{"formula": "Cu2WO4 (copper tungsten oxide)", "sg": "Imm2", "xc": "hybrid DFT (HSE06)", "total magnetic moment [μB/formula unit]": 0.00}
{"formula": "Al2As4Ge3", "sg": "P-3m1", "xc": "hybrid DFT (HSE06)", "total magnetic moment [μB/formula unit]": 0.00}
{"formula": "Ag16Ge8Hg8PdS31", "sg": "P1", "xc": "r2SCANh", "total magnetic moment [μB/formula unit]": 0.00}
{"formula": "Cu2RuO5", "sg": "P1", "xc": "hybrid DFT (HSE06)", "total magnetic moment [μB/formula unit]": 1.00}
{"formula": "NaNbV2O8", "sg": "C2/m", "xc": "r2SCAN+rVV10", "total magnetic moment [μB/formula unit]": 0.00}
{"formula": "Sc2Cr3Ge4 (scandium chromium germanide)", "sg": "Pnma", "xc": "DFT-PBEsol", "total magnetic moment [μB/formula unit]": 0.00}
{"formula": "Cs2Cu2CrTe4 (cesium copper chromium telluride)", "sg": "C2/m", "xc": "r2SCAN+rVV10", "total magnetic moment [μB/formula unit]": 2.82}
{"formula": "As4Si2W", "sg": "P-6m2", "xc": "DFT (r2SCAN)", "total magnetic moment [μB/formula unit]": 0.00}
{"formula": "Y18HfMo5O36 (yttrium hafnium molybdenum oxide)", "sg": "P-3", "xc": "r2SCAN+U", "remark": "the magnetic order is undecided", "total magnetic moment [μB/formula unit]": 2.00}
{"formula": "TaNbO5", "sg": "Cm", "xc": "r2SCAN+D4", "total magnetic moment [μB/formula unit]": 0.00}
{"formula": "intermetallic SmZn4", "sg": "I4/mmm", "xc": "DFT-PBE", "remark": "4f moments left out", "total magnetic moment [μB/formula unit]": 0.00}
{"formula": "CaO10P2W2", "sg": "Fddd", "xc": "r2SCAN+U", "total magnetic moment [μB/formula unit]": 0.00}
{"formula": "AgNbO3 (silver niobate)", "sg": "P4mm", "xc": "r2SCAN+rVV10", "total magnetic moment [μB/formula unit]": 0.00}
{"formula": "SrCa2F6 (strontium calcium fluoride)", "sg": "I4/mmm", "xc": "r2SCAN+rVV10", "total magnetic moment [μB/formula unit]": 0.00}
{"formula": "FeB (iron monoboride)", "sg": "Pnma", "xc": "DFT (r2SCAN)", "total magnetic moment [μB/formula unit]": 2.05}
{"formula": "NiV2O4 (nickel vanadium oxide)", "sg": "Imma", "xc": "r2SCAN+U", "total magnetic moment [μB/formula unit]": 2.00}
{"formula": "CsVI3 (cesium vanadium iodide)", "sg": "P63/mmc", "xc": "r2SCAN+U+rVV10", "total magnetic moment [μB/formula unit]": 0.00}
{"formula": "intermetallic CuPt4Ni3", "sg": "I4/mmm", "xc": "WC", "remark": "another spin order may be lower", "total magnetic moment [μB/formula unit]": 3.29}
{"formula": "MnS6SiW", "sg": "P3m1", "xc": "r2SCAN+rVV10", "total magnetic moment [μB/formula unit]": 0.00}
{"formula": "Li3B5O9", "sg": "P21", "xc": "DFT (r2SCAN)", "total magnetic moment [μB/formula unit]": 0.00}
{"formula": "intermetallic MnRhPtGa", "sg": "Pmmm", "xc": "DFT (r2SCAN)", "total magnetic moment [μB/formula unit]": 0.00}
{"formula": "intermetallic W2Ru7Co3", "sg": "Pm", "xc": "hybrid DFT (HSE06)", "remark": "doubtful: the cells may be in different spin or electronic states, so their differences needn't come from the stated change; another spin order may be lower", "total magnetic moment [μB/formula unit]": 5.62}
{"formula": "O4SiSn", "sg": "I41/amd", "xc": "DFT (r2SCAN)", "total magnetic moment [μB/formula unit]": 0.00}
{"formula": "BaAg2AlF8 (barium silver aluminum fluoride)", "sg": "P-1", "xc": "DFT (r2SCAN)", "total magnetic moment [μB/formula unit]": 1.00}
{"formula": "YIn3Ir4O14 (yttrium indium iridium oxide)", "sg": "R-3m", "xc": "DFT (r2SCAN)", "remark": "another spin order may be lower", "total magnetic moment [μB/formula unit]": 1.88}
{"formula": "Lu15O16Se8Y", "sg": "Cm", "xc": "r2SCANh", "total magnetic moment [μB/formula unit]": 0.00}
{"formula": "Fe3Rh2PtNi2", "sg": "Cm", "xc": "HSEsol", "remark": "another spin order may be lower", "total magnetic moment [μB/formula unit]": 13.95}
{"formula": "Ge5SeTe4", "sg": "I4/mmm", "xc": "r2SCAN+rVV10", "total magnetic moment [μB/formula unit]": 0.00}
{"formula": "CoPb2TeO6", "sg": "Fm-3m", "xc": "DFT (r2SCAN)", "remark": "not the ground state", "total magnetic moment [μB/formula unit]": 3.0}
{"formula": "intermetallic V8W5Os7", "sg": "P4/mmm", "xc": "DFT (r2SCAN)", "total magnetic moment [μB/formula unit]": 0.00}
{"formula": "Ni3TiO5 (nickel titanium oxide)", "sg": "P21/m", "xc": "r2SCAN+U", "total magnetic moment [μB/formula unit]": 0.00}
{"formula": "Ge2Se7W", "sg": "P2", "xc": "r2SCAN+rVV10", "total magnetic moment [μB/formula unit]": 0.00}